Computed values

## Ho-Rh-Sn compound HoRhSn [P-62m]
DFT (r2SCAN) results
absorption cross section per unit volume of a small sphere in water from 400 to 700 nm: 12 μm²/μm³
absorption cross section per unit volume of a small sphere in water from 700 to 1350 nm: 5.9 μm²/μm³

## pyrite-type GeN2
DFT (PBEsol) results
lowest zone-center optical phonon frequency (negative if imaginary): 217.4 cm^-1
mean electronic dielectric constant ε∞: 7.429
long-wavelength refractive index n∞ averaged over polarisation directions: 2.726
birefringence Δn (ne − no): 0.000

## monolayer PdSe2 on Pt(100)
r2SCAN+rVV10 with HSE06 band edges results
remark: the sheet didn't stay whole; this method failed a lab check: a barrier's change between two contacts, against spectra
Schottky barrier to the conduction band: 1.171 eV
Schottky barrier to the valence band: 1.074 eV

## monazite-type lanthanum arsenate, conduction electrons
r2SCAN+SOC results
maximum power factor divided by relaxation time at 300 K: 2.8 ×10¹⁰ W/(m K² s)
maximum power factor divided by relaxation time at 600 K: 5.0 ×10¹⁰ W/(m K² s)
maximum power factor divided by relaxation time at 900 K: 5.5 ×10¹⁰ W/(m K² s)

## Mg6Zn5In [P2/m]
DFT (r2SCAN) results
stiffness coefficient c46: -0.7 GPa

## manganese ruthenium silicide MnRuSi [Pnma]
DFT (r2SCAN) results
largest local spin moment inside an integration sphere: 3.78 μ_B
energy by which the best altermagnetic configuration is favored over the best non-altermagnetic one: -56 meV per magnetic atom

## Ca-Pt-Cd compound CaPtCd2 [Pnma]
DFT (r2SCAN) results
principal EFG component Vzz at the Ca site: 3.66 ×10²¹ V/m²
quadrupole asymmetry parameter for calcium: 0.88
magnitude of the Ca quadrupole coupling constant: 3.62 MHz
max. NQR freq. (Ca): 0.711 MHz
principal EFG component Vzz at the Cd site: 14.1 ×10²¹ V/m²
quadrupole asymmetry parameter for cadmium: 0.67

## cubic SrF2(110)/cubic Ca3BiN(110) heterojunction
r2SCAN+rVV10 with HSE06 band edges results
ΔEv (SrF2 relative to Ca3BiN): -7.56 eV
ΔEc (SrF2 relative to Ca3BiN): 0.800 eV

## ordered In0.5Al0.5Sb [R3m], magnesium dopant on an aluminum site (Mg_Al)
hybrid DFT (HSE06) results
(−/0) thermodynamic transition level above the valence band edge: 0.03 eV
(−/0) thermodynamic transition level below the conduction band edge: 1.13 eV

## KAgNaIrH6 [F-43m]
PET-MAD-S 1.6 (machine-learned potential) results
maximum phonon frequency at Γ (simulation cell): 2144 cm^-1

## Ti4O7 [P1]
r2SCAN+U results
bulk modulus B: 186 GPa

## Sr4Bi2S [Cmce]
r2SCAN+SOC results
remark: The undoped crystal's own electrons and holes change the coefficient by 10 μV/K or more up to 10¹⁸ per cm³ at 900 K, and the second set's often at heavier doping and lower temperature too. Those values hang on the gap, and on giving electrons and holes the same relaxation time. r2SCAN usually makes a gap too narrow. HSE06 gives these bands a gap of 0.62 eV
intrinsic carrier conc. (T = 600 K): 2e+16 per cm³
intrinsic carrier conc. (T = 900 K): 4.5e+17 per cm³

## orthorhombic GeS(100) covered by cubic Cu(111)
r2SCAN+rVV10 results
remark: this method failed a lab check: work of separation
interface separation energy: 1.11 J/m²

## copper manganese fluoride Cu2MnF8 [I-42m]
r2SCAN+U results
remark: has imaginary modes; without LO-TO splitting
top zone-centre optical mode: 475 cm^-1

## LaInPO [R-3m], hole-type charge carriers
HSE06+SOC results
maximum power factor divided by relaxation time at 300 K: 7.1 ×10¹⁰ W/(m K² s)
maximum power factor divided by relaxation time at 600 K: 14 ×10¹⁰ W/(m K² s)
maximum power factor divided by relaxation time at 900 K: 21 ×10¹⁰ W/(m K² s)

## SrPtZn2 [Cmcm]
DFT (r2SCAN) results
stiffness coefficient c11: 103 GPa
stiffness coefficient c12: 28.6 GPa
stiffness coefficient c13: 60.1 GPa
stiffness coefficient c22: 76.7 GPa
stiffness coefficient c23: 24.3 GPa
stiffness coefficient c33: 72.4 GPa

## Rb2GeSeTe [P2_1/m], in the K2GeSeTe lattice
DFT (r2SCAN) results
remark: without LO-TO splitting
top zone-centre optical mode: 271 cm^-1

## Mg-Pd-Ag compound Mg3Pd5Ag [P6_3/mcm]
DFT (r2SCAN) results
imaginary dielectric function ε2 (interband only) at 3 eV: 8.9
imaginary dielectric function ε2 (interband only) at 5 eV: 3.7

## C10H26Cl2N6NiO8 [P-1]
r2SCAN+rVV10 results
principal EFG component Vzz at the Ni site: 0.61 ×10²¹ V/m²
quadrupole asymmetry parameter for nickel: 0.92
magnitude of the Ni quadrupole coupling constant: 2.38 MHz
max. NQR freq. (Ni): 1.35 MHz
principal EFG component Vzz at the Cl site: 2.08 ×10²¹ V/m²
quadrupole asymmetry parameter for chlorine: 0.92

## GdTixSc1−xO3 (x = 0.75) [Pnma], random substitutional alloy
hybrid DFT (HSE06) results
theoretical band gap Eg: 2.25 eV

## Sr-Mg-Au compound Sr12MgAu5 [Immm]
DFT (r2SCAN) results
saturation magnetic polarisation Js: 0.003 T
electron spin polarisation at εF: 13 %

## C16H32N2O9 [C2]
r2SCAN+rVV10 results
stiffness coefficient c46: 0.8 GPa

## AgBiOSe [Pca2_1]
r2SCAN shifted to the HSE06 gap+SOC results
theoretical absorption onset energy minus bandgap: 0.41 eV
direct absorption onset at α = 10 μm⁻¹: 1.90 eV
direct absorption coefficient at 589 nm: 14 per μm
ideal solar conversion efficiency of a 0.5 micron thick PV cell without phonon-assisted absorption: 21.9 %

## lanthanum gallium telluride LaGaTe2 [P2_1/m]
hybrid DFT (HSE06) results
theoretical band gap Eg: 1.52 eV